First-principles data

formula  symmetry  case  method  remark  result
RhSe₂Cl₇  P2₁/c, No. 14  point defect As_{Se}  r²SCAN+rVV10, against HSE06's band edges  -  depth of the defect's deepest level from the nearer band edge 1.41 eV; donor CTL below the CB minimum 1.94 eV; acceptor transition level of the dopant relative to the valence-band maximum 1.84 eV
LuLaC2  R-3m  on the lattice of LuLaO2  MS0  -  density of states within about 0.2 eV of the Fermi energy 1.210 states/eV per atom
BaTe  P6₃/mmc, No. 194  point defect V_{Te}  r²SCAN+rVV10 with HSE06 band edges  further charges may be stable  ZPL energy for electron capture by the +2 charge state 1.09 eV; reorganisation energy λ for electron capture by a centre of charge +2 0.38 eV; mean phonon energy ħω for electron capture at q = +2 12 meV; lower limit on the Huang–Rhys factor for electron capture by a center of charge +2 30.5; classical activation energy for non-radiative electron capture by a centre of charge +2 0.34 eV; peak emission energy Eem for electron capture at charge +2 (if radiative) 0.71 eV
V₃Sn/ZnO(101̄0) contact  -  -  r²SCAN  -  areal energy density of the interface -0.18 J/m²
TaFeB  P-62m  double counting: fixed, kelvin: 600  r²SCAN+DMFT at 600 K with a fixed double counting  -  relative DMFT spectral weight of the magnetic ions at the poorer gap edge (taken as 0 for no gap or a gap set by a wide band) 0.00 %
monoclinic HfO₂  P2₁/c, No. 14  Sr_{Hf}-Sn_{Hf} complex  r²SCAN  some electrons of Sn_Hf–Sr_Hf(-4) may be the host's own  metastable (-3/-4) transition level above the valence band 3.88 eV
PbTi₃C₂  P6₃/mmc, No. 194  -  r²SCAN  -  magnetization M 0.00 μB per atom
Cu₅Y₄Ca  P4/mmm, No. 123  -  r²SCAN  -  mean atoms-in-molecules (AIM) charge on Ca 1.29 e; mean atoms-in-molecules (AIM) charge on Y 1.51 e; mean atoms-in-molecules (AIM) charge on Cu -1.46 e
RbMnC₃N₃  P2₁/c, No. 14  -  r²SCAN  -  computed minimum vertical gap between the valence and conduction bands 0.57 eV
gillardite (Cu₃NiO₆H₆Cl₂)  -  -  r²SCAN+U  -  magnitude of CQ(Cl) 4.40 MHz; highest-frequency Cl NQR line 2.20 MHz
C12H14CaN2O8  C2/m  -  r²SCAN+rVV10  -  E_f -0.70 eV/atom
Mg2Ir3Sn  P-3m1  -  r²SCAN  metallic, and in good metals electrons carry most of the heat  Pugh's ratio B/G 1.84; longitudinal sound velocity 4.88 km s⁻¹; vt 2.74 km s⁻¹; Debye sound velocity vD 3.05 km s⁻¹; Debye temperature θD 365 K; minimum lattice contribution to the thermal conductivity 0.93 W m-1 K-1